Simulation summary

[r²SCAN] NbGaGe (space group No. 63): unit cell volume (12 atoms) = 195.5 Å³
[r²SCAN] Mg2Rh2Ga3 (space group No. 12): unit cell volume (14 atoms) = 232.1 Å³, volume per atom = 16.58 Å³
[PBEsol] Zr2TiCo6Ge3 (space group No. 71): unit cell volume (24 atoms) = 310.9 Å³
[r2SCAN+rVV10] KNbTe2 (space group No. 157): unit cell volume = 350.6 Å³, number of atoms in the cell = 12